At the MACE-MPA-0 (machine-learned potential) level, AlLaO8Ta2 (space group Imm2) shows a cell volume V of 322.4 Å³, a number of formula units Z of 2 and a volume per atom of 13.43 Å³.
At the PET-OMat-S (machine-learned potential) level, Zr2Co2PSb (space group R3m) shows a cell volume V (hexagonal axes, 18 atoms) of 308.5 Å³.
At the rMS-RPBEl level, GaPPt5 (space group P4/mmm) shows a cell volume V of 104.1 Å³ and a number of atoms in the cell of 7.
According to r2SCAN, AlN5Zr3 (space group Pnma) has a cell volume V of 460.4 Å³ and a number of atoms in the cell of 36.
According to PET-MAD-S 1.6 (machine-learned potential), BiIn2O8W (space group Cmmm) has a cell volume V (Z = 2) of 311.6 Å³.
According to r2SCAN, O6SrTi2U (space group Pmn21) has a cell volume V of 239.4 Å³ and a number of formula units Z of 2.
According to r2SCAN, NbSe4Y (space group I41/a) has a cell volume V of 636.0 Å³ and a number of formula units Z of 4.
According to r2SCAN, Ca3N6PaPu2 (space group C2/m) has a cell volume V (24 atoms) of 369.8 Å³.
According to PBEsol, B1 ClK has a cell volume V of 243.8 Å³ and a number of atoms in the cell of 8.
At the PET-OMat-S (machine-learned potential) level, HfMnO6Sr2 (space group P4/mmm) (remark: not the ground state) shows a cell volume V (10 atoms) of 130.6 Å³.
At the PBEsol level, AlIn3S6 (space group R3) shows a cell volume V (hexagonal axes) of 618.9 Å³ and a number of atoms in the cell of 30.
According to PBEsol, Co2PbSn3 (space group Fmm2) has a cell volume V (24 atoms) of 440.2 Å³.
According to r2SCAN, Sc8MgZn3Ga4 (space group Pm-3m) has a cell volume V of 302.9 Å³ and a number of atoms in the cell of 16.
According to PET-OMat-S (machine-learned potential), K2Na2AsCl (space group Pmn21) has a cell volume V (Z = 2) of 376.6 Å³ and a volume per atom of 31.38 Å³.
At the PBEsol level, Rb2Se3Si (space group P-1) shows a cell volume V of 395.3 Å³, a number of atoms in the cell of 12 and a volume per atom of 32.94 Å³.
At the PET-OMAD-S (machine-learned potential) level, PbSn3Te2Se2 (space group Cmmm) shows a cell volume V of 471.2 Å³ and a number of atoms in the cell of 16.
At the r2SCAN level, AsCdPt5 (space group P4/mmm) shows a cell volume V of 114.5 Å³ and a number of formula units Z of 1.
At the r2SCAN level, GaAlAsSb (space group P3m1) shows a cell volume V of 103.3 Å³ and a number of atoms in the cell of 4.
At the r2SCAN+rVV10 level, Ba6S20Sn7 (space group C2/c) shows a cell volume V (Z = 4) of 3614 Å³.
At the PET-MAD-S 1.6 (machine-learned potential) level, CHfNZr (space group P4/mmm) shows a cell volume V of 49.38 Å³ and a number of formula units Z of 1.
According to PBE, LiNbO3-type O3SnZn has a cell volume V (hexagonal axes) of 351.1 Å³ and a number of formula units Z of 6.
According to r2SCAN, B6Nb2Sc (space group P6/mmm) has a cell volume V of 84.78 Å³, a number of atoms in the cell of 9 and a volume per atom of 9.420 Å³.
According to HSE06, Cd3Se4Sn (space group I-42m) has a cell volume V of 499.4 Å³, a number of formula units Z of 2 and a volume per atom of 31.21 Å³.
At the r2SCAN level, Ga2N4SnZn (space group Pmn21) shows a cell volume V (16 atoms) of 197.9 Å³.